{"formula": "trigonal BaSrAu", "sg": "P3m1", "xc": "r²SCAN+rVV10", "principal EFG component V_zz at the Ba site [×10²¹ V/m²]": -1.31, "(V_xx − V_yy)/V_zz at the Ba site": 0.00, "absolute value of the nuclear quadrupole coupling constant of barium [MHz]": 7.48, "highest Ba NQR frequency [MHz]": 3.74, "principal EFG component V_zz at the Sr site [×10²¹ V/m²]": 0.89, "(V_xx − V_yy)/V_zz at the Sr site": 0.00}
{"formula": "tetragonal Li2EuGeSe4", "sg": "I-42m", "xc": "r2SCAN", "principal EFG component V_zz at the Li site [×10²¹ V/m²]": 0.178, "(V_xx − V_yy)/V_zz at the Li site": 0.00, "absolute value of the nuclear quadrupole coupling constant of lithium [MHz]": 0.172, "highest Li NQR frequency [MHz]": 0.086, "principal EFG component V_zz at the Eu site [×10²¹ V/m²]": -1.93, "(V_xx − V_yy)/V_zz at the Eu site": 0.00}
{"formula": "monoclinic SrLa2TeO7", "sg": "P21/c", "xc": "r2SCAN", "principal EFG component V_zz at the Sr site [×10²¹ V/m²]": 6.80, "(V_xx − V_yy)/V_zz at the Sr site": 0.93, "absolute value of the nuclear quadrupole coupling constant of strontium [MHz]": 50.1, "highest Sr NQR frequency [MHz]": 7.74, "principal EFG component V_zz at the Te site [×10²¹ V/m²]": -3.72, "(V_xx − V_yy)/V_zz at the Te site": 0.40}
{"formula": "tetragonal CeNi2Sn2", "sg": "I4/mmm", "xc": "r2SCAN", "principal EFG component V_zz at the Ni site [×10²¹ V/m²]": 0.31, "(V_xx − V_yy)/V_zz at the Ni site": 0.00, "absolute value of the nuclear quadrupole coupling constant of nickel [MHz]": 1.21, "highest Ni NQR frequency [MHz]": 0.605, "principal EFG component V_zz at the Sn site [×10²¹ V/m²]": 12.9, "(V_xx − V_yy)/V_zz at the Sn site": 0.00}
{"formula": "rhombohedral CaMg2Cu2Si2", "sg": "R-3m", "xc": "r2SCAN", "principal EFG component V_zz at the Ca site [×10²¹ V/m²]": -0.47, "(V_xx − V_yy)/V_zz at the Ca site": 0.00, "absolute value of the nuclear quadrupole coupling constant of calcium [MHz]": 0.463, "highest Ca NQR frequency [MHz]": 0.099, "principal EFG component V_zz at the Mg site [×10²¹ V/m²]": 0.57, "(V_xx − V_yy)/V_zz at the Mg site": 0.00}
{"formula": "Ba2ZnNpO6", "sg": "Fm-3m", "xc": "r²SCAN+U", "principal EFG component V_zz at the Ba site [×10²¹ V/m²]": 0.00, "principal EFG component V_zz at the Zn site [×10²¹ V/m²]": 0.029, "(V_xx − V_yy)/V_zz at the Zn site": 0.00, "absolute value of the nuclear quadrupole coupling constant of zinc [MHz]": 0.086, "highest Zn NQR frequency [MHz]": 0.026, "principal EFG component V_zz at the O site [×10²¹ V/m²]": 3.88}
{"formula": "monoclinic NaUICl4", "sg": "C2/m", "xc": "r²SCAN+U", "principal EFG component V_zz at the Na site [×10²¹ V/m²]": 0.51, "(V_xx − V_yy)/V_zz at the Na site": 0.58, "absolute value of the nuclear quadrupole coupling constant of sodium [MHz]": 1.28, "highest Na NQR frequency [MHz]": 0.673, "principal EFG component V_zz at the I site [×10²¹ V/m²]": -22.3, "(V_xx − V_yy)/V_zz at the I site": 0.19}
{"formula": "monoclinic Ca3Ir2B", "sg": "C2/c", "xc": "r2SCAN", "principal EFG component V_zz at the B site [×10²¹ V/m²]": -2.57, "(V_xx − V_yy)/V_zz at the B site": 0.04, "absolute value of the nuclear quadrupole coupling constant of boron [MHz]": 2.52, "highest B NQR frequency [MHz]": 1.26}
{"formula": "C8H5NO6", "sg": "C2/c", "xc": "r²SCAN+rVV10", "principal EFG component V_zz at the N site [×10²¹ V/m²]": -2.07, "(V_xx − V_yy)/V_zz at the N site": 0.11, "absolute value of the nuclear quadrupole coupling constant of nitrogen [MHz]": 1.02, "highest N NQR frequency [MHz]": 0.796}
{"formula": "cubic Pb3SnTe4", "sg": "Pm-3m", "xc": "r²SCAN+rVV10", "principal EFG component V_zz at the Pb site [×10²¹ V/m²]": 0.23, "(V_xx − V_yy)/V_zz at the Pb site": 0.00, "principal EFG component V_zz at the Sn site [×10²¹ V/m²]": 0.00}
{"formula": "orthorhombic SrCaMgBi2", "sg": "Cmc21", "xc": "r²SCAN+rVV10", "principal EFG component V_zz at the Sr site [×10²¹ V/m²]": 2.49, "(V_xx − V_yy)/V_zz at the Sr site": 0.38, "absolute value of the nuclear quadrupole coupling constant of strontium [MHz]": 18.4, "highest Sr NQR frequency [MHz]": 3.03, "principal EFG component V_zz at the Ca site [×10²¹ V/m²]": 1.24, "(V_xx − V_yy)/V_zz at the Ca site": 0.11}
{"formula": "HfZrRh2Cu2In2", "sg": "P-4m2", "xc": "r2SCAN", "principal EFG component V_zz at the Hf site [×10²¹ V/m²]": 1.03, "(V_xx − V_yy)/V_zz at the Hf site": 0.00, "absolute value of the nuclear quadrupole coupling constant of hafnium [MHz]": 84.3, "highest Hf NQR frequency [MHz]": 18.1, "principal EFG component V_zz at the Zr site [×10²¹ V/m²]": -0.31, "(V_xx − V_yy)/V_zz at the Zr site": 0.00}
{"formula": "elpasolite-type (NH4)2NaCrF6", "xc": "r²SCAN+U", "principal EFG component V_zz at the Na site [×10²¹ V/m²]": 0.00, "principal EFG component V_zz at the Cr site [×10²¹ V/m²]": 0.00, "principal EFG component V_zz at the N site [×10²¹ V/m²]": 0.00, "principal EFG component V_zz at the H site [×10²¹ V/m²]": 3.24, "(V_xx − V_yy)/V_zz at the H site": 0.00, "absolute value of the nuclear quadrupole coupling constant of hydrogen [MHz]": 0.224}
{"formula": "triclinic CaFeV(P2O7)2", "sg": "P1", "xc": "r²SCAN+U", "principal EFG component V_zz at the Ca site [×10²¹ V/m²]": 3.94, "(V_xx − V_yy)/V_zz at the Ca site": 0.97, "absolute value of the nuclear quadrupole coupling constant of calcium [MHz]": 3.89, "highest Ca NQR frequency [MHz]": 0.749, "principal EFG component V_zz at the Fe site [×10²¹ V/m²]": 2.49, "(V_xx − V_yy)/V_zz at the Fe site": 0.42}
{"formula": "rhombohedral Li4Y3SbS8", "sg": "R-3m", "xc": "r2SCAN", "principal EFG component V_zz at the Y site [×10²¹ V/m²]": 1.08, "(V_xx − V_yy)/V_zz at the Y site": 0.39, "principal EFG component V_zz at the Sb site [×10²¹ V/m²]": -1.13, "(V_xx − V_yy)/V_zz at the Sb site": 0.00, "absolute value of the nuclear quadrupole coupling constant of antimony [MHz]": 14.8, "highest Sb NQR frequency [MHz]": 4.44}
{"formula": "orthorhombic ZrP2S6", "sg": "Fdd2", "xc": "r²SCAN+rVV10", "principal EFG component V_zz at the Zr site [×10²¹ V/m²]": -2.94, "(V_xx − V_yy)/V_zz at the Zr site": 0.90, "absolute value of the nuclear quadrupole coupling constant of zirconium [MHz]": 12.5, "highest Zr NQR frequency [MHz]": 3.36, "principal EFG component V_zz at the P site [×10²¹ V/m²]": 0.59, "(V_xx − V_yy)/V_zz at the P site": 0.74}